Calculated properties

We ran HSE06 + SOC on holes in AgZn2InS4 (space group I-42m) and found that its Seebeck coefficient S at T = 900 K and doping concentration 1e+18 cm⁻³ is 752 μV/K, its Seebeck coefficient S at T = 900 K and doping concentration 1e+19 cm⁻³ is 554 μV/K, its Seebeck coefficient S at T = 900 K and doping concentration 1e+20 cm⁻³ is 358 μV/K and its Seebeck coefficient S at T = 900 K and doping concentration 1e+21 cm⁻³ is 180 μV/K. We ran r²SCAN + SOC on holes in CaFe2O4-type CaGa2O4 and found that its Seebeck coefficient S at T = 900 K and doping concentration 1e+18 cm⁻³ is 883 μV/K, its Seebeck coefficient S at T = 900 K and doping concentration 1e+19 cm⁻³ is 685 μV/K, its Seebeck coefficient S at T = 900 K and doping concentration 1e+20 cm⁻³ is 487 μV/K and its Seebeck coefficient S at T = 900 K and doping concentration 1e+21 cm⁻³ is 291 μV/K. We ran HSE06 + SOC on electrons as charge carriers in orthorhombic TeO3 (space group Pnma, #62) and found that its Seebeck coefficient S at T = 900 K and doping concentration 1e+18 cm⁻³ is -575 μV/K, its Seebeck coefficient S at T = 900 K and doping concentration 1e+19 cm⁻³ is -378 μV/K, its Seebeck coefficient S at T = 900 K and doping concentration 1e+20 cm⁻³ is -191 μV/K and its Seebeck coefficient S at T = 900 K and doping concentration 1e+21 cm⁻³ is -64 μV/K. When electrons as charge carriers in monoclinic NaHSO4 (space group P2_1/c, #14) is calculated with r²SCAN + SOC, the Seebeck coefficient S at T = 900 K and doping concentration 1e+18 cm⁻³ is -560 μV/K, the Seebeck coefficient S at T = 900 K and doping concentration 1e+19 cm⁻³ is -362 μV/K and the Seebeck coefficient S at T = 900 K and doping concentration 1e+20 cm⁻³ is -177 μV/K. We ran HSE06 + SOC on holes in orthorhombic SrGe6N8 (space group Imm2, #44) and found that its Seebeck coefficient S at T = 900 K and doping concentration 1e+18 cm⁻³ is 780 μV/K, its Seebeck coefficient S at T = 900 K and doping concentration 1e+19 cm⁻³ is 582 μV/K, its Seebeck coefficient S at T = 900 K and doping concentration 1e+20 cm⁻³ is 384 μV/K and its Seebeck coefficient S at T = 900 K and doping concentration 1e+21 cm⁻³ is 188 μV/K. When holes in triclinic K2Zn(H2P2O7)2·2H2O (space group P-1, #2) is calculated with r²SCAN + SOC (remark: The holes are so heavy that they may hop rather than move in bands, which the calculation assumes), the Seebeck coefficient S at T = 900 K and doping concentration 1e+18 cm⁻³ is 806 μV/K, the Seebeck coefficient S at T = 900 K and doping concentration 1e+19 cm⁻³ is 608 μV/K, the Seebeck coefficient S at T = 900 K and doping concentration 1e+20 cm⁻³ is 409 μV/K and the Seebeck coefficient S at T = 900 K and doping concentration 1e+21 cm⁻³ is 211 μV/K. We ran HSE06 + SOC on holes in lautite (CuAsS) and found that its Seebeck coefficient S at T = 900 K and doping concentration 1e+18 cm⁻³ is -4 μV/K, its Seebeck coefficient S at T = 900 K and doping concentration 1e+19 cm⁻³ is 346 μV/K, its Seebeck coefficient S at T = 900 K and doping concentration 1e+20 cm⁻³ is 246 μV/K and its Seebeck coefficient S at T = 900 K and doping concentration 1e+21 cm⁻³ is 110 μV/K. We ran HSE06 + SOC on holes in tetragonal vanadium nitride (VN) (space group I4_1md, #109) and found that its Seebeck coefficient S at T = 900 K and doping concentration 1e+18 cm⁻³ is 118 μV/K, its Seebeck coefficient S at T = 900 K and doping concentration 1e+19 cm⁻³ is 170 μV/K, its Seebeck coefficient S at T = 900 K and doping concentration 1e+20 cm⁻³ is 184 μV/K and its Seebeck coefficient S at T = 900 K and doping concentration 1e+21 cm⁻³ is 75 μV/K. We ran HSE06 + SOC on holes in rhombohedral ZnSnAsP (space group R3m, #160) and found that its Seebeck coefficient S at T = 900 K and doping concentration 1e+18 cm⁻³ is 128 μV/K, its Seebeck coefficient S at T = 900 K and doping concentration 1e+19 cm⁻³ is 413 μV/K, its Seebeck coefficient S at T = 900 K and doping concentration 1e+20 cm⁻³ is 237 μV/K and its Seebeck coefficient S at T = 900 K and doping concentration 1e+21 cm⁻³ is 87 μV/K. We ran r²SCAN + SOC on electrons in CuPO3 (space group R-3) and found that its Seebeck coefficient S at T = 900 K and doping concentration 1e+18 cm⁻³ is -626 μV/K, its Seebeck coefficient S at T = 900 K and doping concentration 1e+19 cm⁻³ is -428 μV/K, its Seebeck coefficient S at T = 900 K and doping concentration 1e+20 cm⁻³ is -234 μV/K and its Seebeck coefficient S at T = 900 K and doping concentration 1e+21 cm⁻³ is -65 μV/K. We ran HSE06 + SOC on electrons as charge carriers in cubic double perovskite Ba2CaMoO6 and found that its Seebeck coefficient S at T = 900 K and doping concentration 1e+18 cm⁻³ is -738 μV/K, its Seebeck coefficient S at T = 900 K and doping concentration 1e+19 cm⁻³ is -540 μV/K, its Seebeck coefficient S at T = 900 K and doping concentration 1e+20 cm⁻³ is -343 μV/K and its Seebeck coefficient S at T = 900 K and doping concentration 1e+21 cm⁻³ is -158 μV/K. We ran HSE06 + SOC on electrons in cubic double perovskite Sr2MgTeO6 (space group Fm-3m) and found that its Seebeck coefficient S at T = 900 K and doping concentration 1e+18 cm⁻³ is -514 μV/K, its Seebeck coefficient S at T = 900 K and doping concentration 1e+19 cm⁻³ is -318 μV/K and its Seebeck coefficient S at T = 900 K and doping concentration 1e+20 cm⁻³ is -140 μV/K. When holes in Cd4TeSe3 (space group P-43m) is calculated with r²SCAN + SOC (remark: The undoped crystal's own electrons and holes change the coefficient by 10 μV/K or more up to 10¹⁸ per cm³ at 900 K, and the second set's often at heavier doping and lower temperature too. Those values hang on the gap, and on giving electrons and holes the same relaxation time. r2SCAN usually makes a gap too narrow. HSE06 gives these bands a gap of 1.21 eV), the Seebeck coefficient S at T = 900 K and doping concentration 1e+18 cm⁻³ is 505 μV/K, the Seebeck coefficient S at T = 900 K and doping concentration 1e+19 cm⁻³ is 463 μV/K, the Seebeck coefficient S at T = 900 K and doping concentration 1e+20 cm⁻³ is 273 μV/K and the Seebeck coefficient S at T = 900 K and doping concentration 1e+21 cm⁻³ is 121 μV/K. We ran HSE06 + SOC on holes in monoclinic strontium scandium niobium oxide (Sr2ScNbO6) (space group C2/m, #12) and found that its Seebeck coefficient S at T = 900 K and doping concentration 1e+18 cm⁻³ is 849 μV/K, its Seebeck coefficient S at T = 900 K and doping concentration 1e+19 cm⁻³ is 651 μV/K, its Seebeck coefficient S at T = 900 K and doping concentration 1e+20 cm⁻³ is 453 μV/K and its Seebeck coefficient S at T = 900 K and doping concentration 1e+21 cm⁻³ is 258 μV/K. We ran HSE06 + SOC on holes in cubic SrZrO3 (space group Pm-3m) and found that its Seebeck coefficient S at T = 900 K and doping concentration 1e+18 cm⁻³ is 845 μV/K, its Seebeck coefficient S at T = 900 K and doping concentration 1e+19 cm⁻³ is 647 μV/K, its Seebeck coefficient S at T = 900 K and doping concentration 1e+20 cm⁻³ is 449 μV/K and its Seebeck coefficient S at T = 900 K and doping concentration 1e+21 cm⁻³ is 252 μV/K. When electrons in stannite Ag2CdGeSe4 (space group I-42m) is calculated with r²SCAN + SOC (remark: The undoped crystal's own electrons and holes change the coefficient by 10 μV/K or more up to 10¹⁸ per cm³ at 600 K and up to 10¹⁹ at 900 K, and the second set's often at heavier doping and lower temperature too. Those values hang on the gap, and on giving electrons and holes the same relaxation time. r2SCAN usually makes a gap too narrow. HSE06 gives these bands a gap of 0.81 eV), the Seebeck coefficient S at T = 900 K and doping concentration 1e+18 cm⁻³ is -133 μV/K, the Seebeck coefficient S at T = 900 K and doping concentration 1e+19 cm⁻³ is -141 μV/K and the Seebeck coefficient S at T = 900 K and doping concentration 1e+20 cm⁻³ is -76 μV/K. We ran HSE06 + SOC on electrons as charge carriers in rhombohedral lanthanum silver oxide (LaAgO2) (space group R-3m, #166) and found that its Seebeck coefficient S at T = 900 K and doping concentration 1e+18 cm⁻³ is -724 μV/K, its Seebeck coefficient S at T = 900 K and doping concentration 1e+19 cm⁻³ is -526 μV/K, its Seebeck coefficient S at T = 900 K and doping concentration 1e+20 cm⁻³ is -330 μV/K and its Seebeck coefficient S at T = 900 K and doping concentration 1e+21 cm⁻³ is -150 μV/K. When electrons in cubic NiP2 (space group Pa-3) is calculated with HSE06 + SOC, the Seebeck coefficient S at T = 900 K and doping concentration 1e+18 cm⁻³ is 110 μV/K, the Seebeck coefficient S at T = 900 K and doping concentration 1e+19 cm⁻³ is 108 μV/K, the Seebeck coefficient S at T = 900 K and doping concentration 1e+20 cm⁻³ is 74 μV/K and the Seebeck coefficient S at T = 900 K and doping concentration 1e+21 cm⁻³ is -100 μV/K. We ran HSE06 + SOC on holes in cubic strontium gold arsenide (Sr2AuAs) (space group Fm-3m, #225) and found that its Seebeck coefficient S at T = 900 K and doping concentration 1e+18 cm⁻³ is 112 μV/K, its Seebeck coefficient S at T = 900 K and doping concentration 1e+19 cm⁻³ is 409 μV/K, its Seebeck coefficient S at T = 900 K and doping concentration 1e+20 cm⁻³ is 254 μV/K and its Seebeck coefficient S at T = 900 K and doping concentration 1e+21 cm⁻³ is 119 μV/K. When electrons as charge carriers in monoclinic lanthanum yttrium nitride (LaY2N3) (space group C2/m, #12) is calculated with HSE06 + SOC, the Seebeck coefficient S at T = 900 K and doping concentration 1e+18 cm⁻³ is -567 μV/K, the Seebeck coefficient S at T = 900 K and doping concentration 1e+19 cm⁻³ is -395 μV/K, the Seebeck coefficient S at T = 900 K and doping concentration 1e+20 cm⁻³ is -206 μV/K and the Seebeck coefficient S at T = 900 K and doping concentration 1e+21 cm⁻³ is -65 μV/K. We ran HSE06 + SOC on electrons as charge carriers in rhombohedral SrC2O2N2 (space group R3c, #161) and found that its Seebeck coefficient S at T = 900 K and doping concentration 1e+18 cm⁻³ is -793 μV/K, its Seebeck coefficient S at T = 900 K and doping concentration 1e+19 cm⁻³ is -594 μV/K, its Seebeck coefficient S at T = 900 K and doping concentration 1e+20 cm⁻³ is -396 μV/K and its Seebeck coefficient S at T = 900 K and doping concentration 1e+21 cm⁻³ is -198 μV/K. We ran r²SCAN + SOC on electrons in MoTe2 (space group P21/m) (remark: The undoped crystal's own electrons and holes change the coefficient by 10 μV/K or more up to 10²⁰ per cm³ at 300 K, up to 10²¹ at 600 K and up to 10²¹ at 900 K, and the second set's often at heavier doping and lower temperature too. Those values hang on the overlap, and on giving electrons and holes the same relaxation time. r2SCAN can close a real gap. HSE06 gives these bands no gap) and found that its Seebeck coefficient S at T = 900 K and doping concentration 1e+18 cm⁻³ is -5 μV/K, its Seebeck coefficient S at T = 900 K and doping concentration 1e+19 cm⁻³ is -5 μV/K, its Seebeck coefficient S at T = 900 K and doping concentration 1e+20 cm⁻³ is -14 μV/K and its Seebeck coefficient S at T = 900 K and doping concentration 1e+21 cm⁻³ is -61 μV/K. We ran r²SCAN + SOC on electrons in TmNiSb (space group F-43m) (remark: The undoped crystal's own electrons and holes change the coefficient by 10 μV/K or more up to 10¹⁹ per cm³ at 600 K and up to 10²⁰ at 900 K, and the second set's often at heavier doping and lower temperature too. Those values, of which some even have their sign reversed, hang on the gap, and on giving electrons and holes the same relaxation time. In the DFT code and without spin-orbit coupling, HSE06 gives these bands a gap of 0.41 eV) and found that its Seebeck coefficient S at T = 900 K and doping concentration 1e+18 cm⁻³ is 24 μV/K, its Seebeck coefficient S at T = 900 K and doping concentration 1e+19 cm⁻³ is -40 μV/K, its Seebeck coefficient S at T = 900 K and doping concentration 1e+20 cm⁻³ is -279 μV/K and its Seebeck coefficient S at T = 900 K and doping concentration 1e+21 cm⁻³ is -146 μV/K. We ran HSE06 + SOC on electrons in BaSrInNbO6 (space group F-43m) and found that its Seebeck coefficient S at T = 900 K and doping concentration 1e+18 cm⁻³ is -864 μV/K, its Seebeck coefficient S at T = 900 K and doping concentration 1e+19 cm⁻³ is -666 μV/K, its Seebeck coefficient S at T = 900 K and doping concentration 1e+20 cm⁻³ is -468 μV/K and its Seebeck coefficient S at T = 900 K and doping concentration 1e+21 cm⁻³ is -270 μV/K.